| Crystal | Symmetry | Theory | Result |
|---|---|---|---|
| intermetallic Ti4IrAg | P4/mmm | DFT (r2SCAN) | titanium 3d density of states at the Fermi energy per eV per titanium atom 0.50; iridium 5d density of states at the Fermi energy per eV per iridium atom 0.17; silver 4d density of states at the Fermi energy per eV per silver atom 0.060 |
| cesium lithium protactinium telluride (Cs2Li2PaTe4) | C2/m | r²SCAN+rVV10 shifted to the HSE06 gap | real part of the refractive index for E ∥ c at 589 nm 2.29; refractive index at 589 nm nearly parallel to a* 2.40; nb(589 nm) 2.41 |
| Y2InAlC | P4/mmm | DFT (r2SCAN) | λ at the reflectance dip 520 nm; reflectivity at the dip 53 % |
| intermetallic Ca6Zn5In | Cmmm | DFT (r2SCAN) | calcium 3d density of states at the Fermi energy per eV per calcium atom 0.59; zinc 3d density of states at the Fermi energy per eV per zinc atom 0.006; indium 5s density of states at the Fermi energy per eV per indium atom 0.037; indium 5p density of states at the Fermi energy per eV per indium atom 0.76 |